First-principles data

Within r²SCAN shifted to the HSE06 gap, Li3Sc2NpSe6 in C2/m, #12 is found to have a static refractive index n(0) of 2.62, an ion-clamped dielectric constant of 6.89, an optical constant n at 589 nm of 3.05, a long-wavelength birefringence of 0.301, a birefringence Δn at 589 nm of 0.669 and a photon energy hν at the 1 per micron onset of direct absorption of 1.78 eV. Within isotropic Eliashberg theory in PBEsol, BiSc2O2 in I4/mmm, #139 is found to have a superconducting Tc within the isotropic approximation to Eliashberg theory of 0.6 K. Within HLE16, Tl2FeSe2 in Ibam, #72 (on the lattice of K2FeSe2) is found to have a net magnetic moment μ of 0.80 μB per atom. Within DFT (r2SCAN), TiMnSn in P63/mmc, #194 is found to have an imaginary part of the interband dielectric function at 3 eV of 12 and an imaginary part of the interband dielectric function at 5 eV of 8.1. Within r²SCAN+rVV10, BaAgBi3 in Pmn21, #31 is found to have an electron occupation of the 6p subshell per bismuth atom of 3.6 and an occupied Bi 6p band centre relative to EF of -2.43 eV. Sr2NiPt5Ga8 in Cm, #8 (middle pair) was studied in rev-vdW-DF2, where its DOS within ~0.4 eV of EF equals 0.445 states/eV per atom. Within r²SCAN+rVV10 with HSE06 band edges, Re(0001) on a wurtzite-type AlN(10−10) substrate is found to have a φBn of 2.94 eV. Within DFT (r2SCAN), IrPd3Pt4 in I4/mmm, #139 is found to have a formation enthalpy of 0.01 eV atom⁻¹.